Computed values

formula  symmetry  case  theory  remark  result
Mg2 N4 Si1 Sn1  I-42m, tetragonal  mobile holes (h⁺)  HSE06+SOC  -  S (300 K, doping 1e+18 cm⁻³) 632 μV/K; S (300 K, doping 1e+19 cm⁻³) 434 μV/K; S (300 K, doping 1e+20 cm⁻³) 236 μV/K; S (300 K, doping 1e+21 cm⁻³) 58 μV/K
Hf5ZrAl3  P63/mcm  -  r2SCAN  -  D(EF) with spin-orbit interaction 0.80 per eV per atom; cohesive energy per atom with spin-orbit coupling (SOC) 5.49 eV/atom
Ag2 Ge1 S3  Imm2, orthorhombic  -  r²SCAN+SOC  The undoped crystal's own electrons and holes change the coefficient by 10 μV/K or more up to 10¹⁹ per cm³ at 300 K, up to 10²⁰ at 600 K and up to 10²⁰ at 900 K, and the second set's often at heavier doping and lower temperature too. Those values, of which some even have their sign reversed, hang on the gap, and on giving electrons and holes the same relaxation time. r2SCAN usually makes a gap too narrow. HSE06 gives these bands a gap of 0.80 eV  intrinsic Seebeck coefficient at 300 K with DOS scattering -256 μV/K; intrinsic Seebeck coefficient at 600 K with DOS scattering -141 μV/K; intrinsic Seebeck coefficient at 900 K with DOS scattering -105 μV/K
Ga1 Pt2 Sr2  Immm, orthorhombic  -  r2SCAN  -  stiffness matrix element C44 23.8 GPa; stiffness matrix element C55 25.4 GPa; stiffness matrix element C66 43.5 GPa
Na2MoO2Se2  C2/c  -  r2SCAN  -  calculated band-gap energy 1.76 eV
rhombohedral CaCO3 (10-11)/orthorhombic SnWO4 (100) junction  -  -  r²SCAN+rVV10  -  W_sep 0.796 J/m^2; smallest cross-interface atomic separation 2.24 angstrom; interface dipole barrier -0.674 eV
Ti2Ta2Co  I4/mmm  -  r2SCAN  -  unscreened intraband plasma energy 4.91 eV; minimum unscreened plasma energy over polarizations 2.08 eV; energy of the lowest-lying plasmon 19.75 eV; Q_LSP (−ε′/ε″) at 633 nm 0.18; solar absorptivity of the opaque material 37 %; daylight transmittance of a 10 nm film 23 %
C10H4Cl8N2Zn  P42nm, tetragonal  -  r²SCAN+rVV10  -  Zn-site Vzz -3.44 ×10²¹ V/m²; zinc electric field gradient (EFG) asymmetry parameter 0.62; magnitude of CQ(Zn) 10.1 MHz; highest-frequency Zn NQR line 2.86 MHz; N-site Vzz -6.09 ×10²¹ V/m²; nitrogen electric field gradient (EFG) asymmetry parameter 0.02
SmHS  P-6m2  -  r2SCAN  -  me* 0.31 m₀
tetragonal Y2BiO2 (001)/monoclinic SrNb2O6 (010) junction  -  -  r²SCAN+rVV10  -  smallest cross-interface atomic separation 2.35 angstrom; interface dipole barrier 0.76 eV
YMg4Pt2  P42/mnm  -  r2SCAN  -  shortest Mg–Pt bond length 2.68 angstrom; shortest Y–Pt bond length 2.98 angstrom
WIr3Ni4  I4/mmm  -  PBEsol  -  DOS within ~0.2 eV of EF 1.009 states/eV per atom